| formula | symmetry | case | method | remark | result |
|---|---|---|---|---|---|
| K2NiF4-type Ca2SiO4 | I4/mmm | Li on Ca's site, in the growth that favours it most | r2SCAN with HSE06 band edges | further charges may be stable | defect formation energy of the +1 charge state for E_F at the valence band edge 2.58 eV; defect formation energy of the 0 charge state for E_F at the valence band edge 2.06 eV; defect formation energy of the -1 charge state for E_F at the valence band edge 2.99 eV |
| paraelectric SbSI | - | - | r2SCAN+rVV10 | - | modulus of the sulfur nuclear quadrupole coupling e²Qq/h 11.6 MHz; highest pure quadrupole resonance frequency of sulfur 6.56 MHz; EFG V_zz (I) -32.3 ×10²¹ V/m²; I quadrupolar asymmetry parameter η_Q 0.51; modulus of the iodine nuclear quadrupole coupling e²Qq/h 537 MHz; highest pure quadrupole resonance frequency of iodine 154 MHz |
| c-Zr3N4 | I-43d | Sc on Zr's site, in equilibrium with the phases into which the crystal would decompose | r2SCAN with HSE06 band edges | - | defect formation energy of the 0 charge state for E_F at the valence band edge 1.61 eV; defect formation energy of the -1 charge state for E_F at the valence band edge 1.62 eV |
| F-43m GaSb(110) on I-42d CuInTe2(110) | - | - | r2SCAN+rVV10 with HSE06 band edges | this method missed its lab check | conduction band offset (GaSb relative to CuInTe2) 0.14 eV |
| TiRuSi | Ima2 | (011) surface, ending in 2 Ru over 2 Si and Ti | r2SCAN meta-GGA | - | WF 4.29 eV |
| Cu3BiSe4 | #215 | in the unit cell of Cu3BiS4 | HSE06 hybrid DFT | - | density of states within about 0.2 eV of the Fermi energy 0.187 states/eV per atom |
| Ba2ZnN2 | #139 | holes | r2SCAN + SOC | The undoped crystal's own electrons and holes change the coefficient by 10 μV/K or more up to 10¹⁸ per cm³ at 600 K and up to 10¹⁹ at 900 K, and the second set's often at heavier doping and lower temperature too. Those values, of which some even have their sign reversed, hang on the gap, and on giving electrons and holes the same relaxation time. r2SCAN usually makes a gap too narrow. HSE06 gives these bands a gap of 1.21 eV | Seebeck coefficient (1e+18 cm⁻³ doping, 900 K) -65 uV/K; Seebeck coefficient (1e+19 cm⁻³ doping, 900 K) 353 uV/K; Seebeck coefficient (1e+20 cm⁻³ doping, 900 K) 395 uV/K; Seebeck coefficient (1e+21 cm⁻³ doping, 900 K) 215 uV/K |
| amorphous Ge26S74 | - | - | r2SCAN+rVV10 | a learned potential made the glass | high-frequency relative permittivity (ε_∞) 4.31; ε(0) 5.59 |